DFT results

## monoclinic Cu3FeO16P4 (Pm, No. 6)
r2SCAN+U results
energy above hull: 130 meV/atom
states at Fermi level: 0.15 per eV per atom
unenhanced Sommerfeld coefficient: 8.4 mJ/(mol K²)
density: 3.50 g/cm³

## trigonal CsFr2H3 (P-3m1, No. 164), element: H
PBEsol, harmonic, at constant volume results
harmonic heat capacity at 298 K by PBEsol: 124.8 J/(mol K)

## rhombohedral Mn2O12S3 (R-3, No. 148)
r2SCAN+U results
vibrational entropy (50 K): 20 J/(mol K)
vibrational entropy (100 K): 73 J/(mol K)
vibrational entropy (200 K): 184 J/(mol K)
vibrational entropy (298 K): 280 J/(mol K)
vibrational entropy (600 K): 503 J/(mol K)
vibrational entropy (1000 K): 699 J/(mol K)

## VRe2 (Fd-3m)
PBEsol+DMFT results
electronic heat capacity coefficient γ: 14.949 mJ/(mol K²)

## orthorhombic AgIn5Sc2 (Pbam, No. 55)
r²SCAN results
energy above hull: 0.0 meV/atom
cohesive energy: 3.27 eV/atom
states at Fermi level: 0.36 per eV per atom
unenhanced Sommerfeld coefficient: 6.88 mJ/(mol K²)
density: 7.40 g/cm³

## tetragonal Au2SnZn2 (P4/mbm, No. 127)
r²SCAN results
energy above hull: 81 meV/atom
cohesive energy: 2.71 eV/atom
states at Fermi level: 0.35 per eV per atom
unenhanced Sommerfeld coefficient: 4.10 mJ/(mol K²)
density: 11.81 g/cm³
formation energy with spin-orbit coupling: -0.113 eV/atom

## Heusler Fe2GaTi, -0.75% biaxial strain in the (001) plane
PBEsol+DMFT results
electronic heat capacity coefficient γ: 23.352 mJ/(mol K²)

## La2Al3Ge (R-3m)
r²SCAN results
energy above hull: 109 meV/atom
cohesive energy: 4.32 eV/atom
states at Fermi level: 0.47 per eV per atom
unenhanced Sommerfeld coefficient: 6.60 mJ/(mol K²)
density: 5.40 g/cm³

## Nb2Ru5GaB2 (P4/mbm)
r²SCAN results
energy above hull: 0.0 meV/atom
cohesive energy: 6.51 eV/atom
states at Fermi level: 0.43 per eV per atom
unenhanced Sommerfeld coefficient: 10.1 mJ/(mol K²)
density: 10.18 g/cm³

## orthorhombic HfPt4Zn3 (Pmma, No. 51)
r2SCAN, harmonic, at constant volume results
harmonic heat capacity at 298 K by r2SCAN: 192.8 J/(mol K)

## tetragonal AlZr (P4/mmm, No. 123)
r²SCAN results
energy above hull: 63 meV/atom
cohesive energy: 5.12 eV/atom
states at Fermi level: 0.68 per eV per atom
unenhanced Sommerfeld coefficient: 3.18 mJ/(mol K²)
density: 5.10 g/cm³
experimental value: AlZr (Cmcm): density = 5.022 g/cm³ (X-ray density)

## tetragonal Ba3O5SSc2 (P4/mmm, No. 123)
r²SCAN results
vibrational entropy (50 K): 31 J/(mol K)
vibrational entropy (100 K): 95 J/(mol K)
vibrational entropy (200 K): 210 J/(mol K)
vibrational entropy (298 K): 298 J/(mol K)
vibrational entropy (600 K): 473 J/(mol K)
vibrational entropy (1000 K): 609 J/(mol K)

## Na2S2O3 (P21/c)
r²SCAN results
isochoric heat capacity (50 K): 34.3 J/(mol K)
isochoric heat capacity (100 K): 74.2 J/(mol K)
isochoric heat capacity (200 K): 112.0 J/(mol K)
isochoric heat capacity (298 K): 131.6 J/(mol K)
isochoric heat capacity (600 K): 157.5 J/(mol K)
isochoric heat capacity (1000 K): 167.3 J/(mol K)
experimental value: heat capacity = 146 J/(mol K) (298 K)

## trigonal GePd6Y2 (P-3m1, No. 164)
r²SCAN results
energy above hull: 35 meV/atom
cohesive energy: 4.91 eV/atom
states at Fermi level: 0.40 per eV per atom
unenhanced Sommerfeld coefficient: 8.55 mJ/(mol K²)
density: 9.23 g/cm³

## tetragonal Ni2Si2Zr (I4/mmm, No. 139)
PBEsol+DMFT results
electronic heat capacity coefficient γ: 6.365 mJ/(mol K²)

## monoclinic Ta2TiW3 (P2/m, No. 10)
PBEsol+DMFT results
electronic heat capacity coefficient γ: 14.298 mJ/(mol K²)

## orthorhombic NiZr2 (Pnma, No. 62)
r²SCAN results
energy above hull: 34 meV/atom
cohesive energy: 5.62 eV/atom
states at Fermi level: 0.73 per eV per atom
unenhanced Sommerfeld coefficient: 5.16 mJ/(mol K²)
density: 7.02 g/cm³
experimental value: NiZr2 (CuAl2 type, I4/mcm): Sommerfeld coefficient = 14.55 mJ/(mol K²); NiZr2 (I4/mcm): density = 7.234 g/cm³ (single crystal, 293 K)

## tetragonal BCFeTi (P4/nmm, No. 129)
PBEsol+DMFT results
remark: not the ground state
electronic heat capacity coefficient γ: 12.304 mJ/(mol K²)

## La2Y2In3 (Cmmm)
r²SCAN results
energy above hull: 126 meV/atom
cohesive energy: 3.82 eV/atom
states at Fermi level: 0.59 per eV per atom
unenhanced Sommerfeld coefficient: 9.66 mJ/(mol K²)
density: 6.36 g/cm³

## monoclinic Ca3N6Pa2Pu (C2/m, No. 12)
r²SCAN results
energy above hull: 56 meV/atom
cohesive energy: 5.87 eV/atom
states at Fermi level: 0.41 per eV per atom
unenhanced Sommerfeld coefficient: 11.6 mJ/(mol K²)
density: 8.14 g/cm³
formation energy with spin-orbit coupling: -1.641 eV/atom

## chalcopyrite BeSiAs2 (I-42d)
GGA-PBEsol results
lowest optical phonon at the zone centre (negative if imaginary): 114.9 cm⁻¹
mean linear thermal expansion coefficient at 300 K: 4.688 10⁻⁶/K
mean Grüneisen parameter at 300 K: 0.641
heat capacity at constant pressure at 300 K: 81.84 J/(mol K)
entropy at 298.15 K: 93.00 J/(mol K)

## α′-Ga2S3 (Cc, No. 9)
r²SCAN results
vibrational entropy (50 K): 14.0 J/(mol K)
vibrational entropy (100 K): 43.5 J/(mol K)
vibrational entropy (200 K): 99.0 J/(mol K)
vibrational entropy (298 K): 140.5 J/(mol K)
vibrational entropy (600 K): 222.0 J/(mol K)
vibrational entropy (1000 K): 284.5 J/(mol K)
experimental value: standard entropy = 142 J/(mol K)

## ScHf2Pd9 (P4/mmm)
r²SCAN results
energy above hull: 0.0 meV/atom
cohesive energy: 5.37 eV/atom
states at Fermi level: 0.12 per eV per atom
unenhanced Sommerfeld coefficient: 3.5 mJ/(mol K²)
density: 11.96 g/cm³
formation energy with spin-orbit coupling: -0.897 eV/atom

## triclinic TcH3C2O2Cl2 (P-1, No. 2)
r2SCAN+rVV10 results
isochoric heat capacity (50 K): 33 J/(mol K)
isochoric heat capacity (100 K): 71 J/(mol K)
isochoric heat capacity (200 K): 114 J/(mol K)
isochoric heat capacity (298 K): 139 J/(mol K)
isochoric heat capacity (600 K): 183 J/(mol K)
isochoric heat capacity (1000 K): 211 J/(mol K)

## orthorhombic CrMg5Rh6 (Immm, No. 71)
r²SCAN results
energy above hull: 5 meV/atom
cohesive energy: 4.15 eV/atom
states at Fermi level: 0.48 per eV per atom
unenhanced Sommerfeld coefficient: 13.6 mJ/(mol K²)
density: 7.56 g/cm³

## amorphous Hf31.5Sc3.1O60.8N4.6
r2SCAN+rVV10 results
remark: a learned potential made the glass
vibrational entropy at 300 K: 2.43 k_B per atom
zero-point energy: 67.6 meV/atom

## cubic ordered Hf0.5Zr0.5Mo2 (F-43m, No. 216)
PBEsol+DMFT results
electronic heat capacity coefficient γ: 3.939 mJ/(mol K²)

## orthorhombic La3Sn4Zn4 (Immm, No. 71)
r²SCAN results
energy above hull: 40 meV/atom
cohesive energy: 3.40 eV/atom
states at Fermi level: 0.35 per eV per atom
unenhanced Sommerfeld coefficient: 9.0 mJ/(mol K²)
density: 6.99 g/cm³
formation energy with spin-orbit coupling: -0.606 eV/atom

## NbPd5P (P4/mmm)
r²SCAN results
energy above hull: 75 meV/atom
cohesive energy: 4.76 eV/atom
states at Fermi level: 0.68 per eV per atom
unenhanced Sommerfeld coefficient: 11.27 mJ/(mol K²)
density: 10.18 g/cm³

## Zr5PdIn4 (P4/mmm)
r²SCAN results
energy above hull: 30 meV/atom
cohesive energy: 4.68 eV/atom
states at Fermi level: 0.60 per eV per atom
unenhanced Sommerfeld coefficient: 14.2 mJ/(mol K²)
density: 8.01 g/cm³

## Y2PdAg (P4/mmm)
PBEsol+DMFT results
electronic heat capacity coefficient γ: 6.696 mJ/(mol K²)

## Co2Ni2Cu3 (Imm2)
PBEsol+DMFT results
electronic heat capacity coefficient γ: 114.52 mJ/(mol K²)